Computed values

Ti₃CS in Cmcm, No. 63, neutral O interstitial, 30 atoms per supercell by r²SCAN+D3(BJ)-ATM -> density of states within about 0.4 eV of the Fermi level 0.422 states/eV per atom
BaMg₂Pt₂ in I4/mmm, No. 139 by r²SCAN -> quadrupole coupling size (Mg) 3.18 MHz, highest NQR line (Mg) 0.954 MHz
GaCr₃TiSe₈ in R3m, No. 160 by r²SCAN and PBEsol+U (remark: signs depend on the cell's orientation) -> piezoelectric stress coefficient (e15) -0.16 C/m², piezoelectric stress coefficient (e22) 0.06 C/m², piezoelectric stress coefficient (e31) -0.02 C/m², piezoelectric stress coefficient (e33) -0.01 C/m²
YPtAuAg in I4̄m2, No. 119, uniaxial strain ε = -0.5% along [001] by HSE06 -> volume 18.7 Å³/atom
ZrIn₃ in I4/mmm, No. 139 by r²SCAN -> formation energy -0.34 eV/atom
Cs3NdDy2Te6 in C2/m by r²SCAN+rVV10 -> nearest neighbours (Dy–Te) 3.10 Å, nearest neighbours (Nd–Te) 3.18 Å, nearest neighbours (Cs–Te) 3.74 Å
C₈H₈N₂Na₂O₁₄U in P1̄, No. 2 by r²SCAN+U -> bulk modulus 28 GPa
Pb23SnO24 in Amm2 by HSE06+D3 -> volume 19.0 Å³/atom
Ba₂IrZnN in P4/mmm, No. 123, uniaxial strain ε = -2% along [110] by PBEsol -> volume 24.3 Å³/atom
InCr(BO3)2 in R-3 by HSE06 -> calculated band gap 5.02 eV
Sr₂CoAuN in P4/mmm, No. 123 by r²SCAN -> field gradient Vzz (Sr) -11.3 ×10²¹ V/m², field gradient's asymmetry (Sr) 0.40, quadrupole coupling size (Sr) 83.5 MHz, highest NQR line (Sr) 13.7 MHz, field gradient's asymmetry (Co) 0.00
Lu(SH)S in Cmc2₁, No. 36 by HSE06 -> calculated layer band gap 3.24 eV
CuTeSe₄ in P2/c, No. 13 by r²SCAN+rVV10 -> interband ε2 (3 eV) 10, interband ε2 (5 eV) 5.5
La₄P₃Se in Cmmm, No. 65 by r²SCAN+rVV10 -> elastic constant (C11) 137 GPa, elastic constant (C12) 26.6 GPa, elastic constant (C13) 71.6 GPa, elastic constant (C22) 183 GPa, elastic constant (C23) 26.6 GPa, elastic constant (C33) 138 GPa
2H-CuCrO₂ by G₀W₀@r²SCAN -> least direct gap within one spin by G0W0 from r2SCAN 2.91 eV, splitting of the conduction edge between the spins by G0W0 from r2SCAN 0.00 eV, band gap by G0W0 from r2SCAN 2.77 eV, splitting of the valence edge between the spins by G0W0 from r2SCAN 0.00 eV [measured: CuCrO2 (R-3m): band gap 3.2 eV]
(010)-oriented orthorhombic SiSe₂ surface by r²SCAN+rVV10 -> surface energy 0.13 J/m2
orthorhombic NiSi in Pnma, No. 62, uniaxial strain ε = +2.25% along [010] by HISS -> density of states within about 0.2 eV of the Fermi level 0.162 states/eV per atom, energy relative to the unstrained cell 2.994 meV/atom, uniaxial stress, positive in tension 3.167 GPa
Fe₂RhPd₂ in C2/m, No. 12 by r²SCAN + spin-orbit coupling -> magnetic anisotropy constant 0.69 MJ/m³, magnetic anisotropy energy 0.15 meV per magnetic atom, magnetic anisotropy field 1.3 T, magnetic hardness parameter 0.69, bound on the energy product 364 kJ/m³, spin magnetisation 1.35 T
SrMgSi in Pnma by r²SCAN + spin-orbit coupling (remark: The undoped crystal's own electrons and holes change the coefficient by 10 μV/K or more up to 10¹⁸ per cm³ at 300 K, up to 10¹⁹ at 600 K and up to 10²⁰ at 900 K, and the second set's often at heavier doping and lower temperature too. Those values, of which some even have their sign reversed, hang on the gap, and on giving electrons and holes the same relaxation time. r2SCAN usually makes a gap too narrow. HSE06 gives these bands a gap of 0.35 eV) -> undoped conductivity over relaxation time (300 K) 0.019 ×10¹⁸ per Ω m s, undoped conductivity over relaxation time (600 K) 0.55 ×10¹⁸ per Ω m s, undoped conductivity over relaxation time (900 K) 2.2 ×10¹⁸ per Ω m s
Ba₄MgSi₂N₆ in Fddd, No. 70, vacant Mg site by r²SCAN with HSE06 band edges -> emission width at 300 K (electron capture at charge -1) 0.38 eV
Zr₅S₈ in R3̄m, No. 166 by r²SCAN -> wavelength (dip in reflectance) 610 nm, reflectance (dip in reflectance) 13 %
NaBaAs in P4/nmm, No. 129 by vdW-DF3-opt2 -> formation energy -0.91 eV/atom
ScPd₄Sn in C2/m, No. 12 by r²SCAN -> plasma frequency 4.94 eV, rms Fermi velocity 5.78 ×10⁵ m/s, resistivity times mean free path 12.4 ×10⁻¹⁶ Ω m², lowest plasma frequency 4.45 eV, highest plasma frequency 5.59 eV, resistivity times mean free path along best axis 10.4 ×10⁻¹⁶ Ω m²
Cs₂KZrOH₅ in I4mm, No. 107 by HSE06 -> calculated band gap 3.07 eV
ordered ZnS₀.₂₅Se₀.₇₅ in Cm, No. 8 by GW (G₀W₀@HSE06) -> calculated band gap 3.08 eV
SmCuCd in P-62m by r²SCAN -> elastic constant (C11) 107 GPa, elastic constant (C12) 51.2 GPa, elastic constant (C13) 65.2 GPa, elastic constant (C33) 92.1 GPa, elastic constant (C44) 39.2 GPa
Nb₃CrRu₄ in Im3̄m, No. 229 by PBEsol -> elastic constant C44 115.4 GPa, largest spin moment on one atom 2.915 μB, Poisson's ratio (Hill average) 0.379, longitudinal speed of sound in a polycrystal 5.748 km/s, transverse speed of sound in a polycrystal 2.536 km/s, elastic Debye temperature 346.1 K
amorphous Ti62Bi17Te21 oxide by r²SCAN+rVV10 (remark: a learned potential made the glass) -> harmonic heat capacity (500 K) 0.530 J/(g K), harmonic heat capacity (600 K) 0.548 J/(g K)
Rb₂GaNpBr₆ in P2₁/c, No. 14 by r²SCAN+U -> energy above hull 64 meV/atom, density 4.21 g/cm³
Y₆SnGe₂Te₃ in C2/m, No. 12 by r²SCAN+rVV10 -> interband ε2 (3 eV) 9.2, interband ε2 (5 eV) 9.7
CrPSe2S2 in C2/m by r²SCAN+rVV10 -> free path beyond which half of the heat is carried at 300 K by the Boltzmann equation in r2SCAN 68.5 nm, share of the heat-carrying phonons' scattering that is by four-phonon collisions at 300 K by the Boltzmann equation in r2SCAN 7.2 %
LaCo₂SiP in I4mm, No. 107 by PBEsol+DMFT -> largest lasting moment of a d shell in the paramagnet 0.370 μB, largest instantaneous moment of a d shell 1.407 μB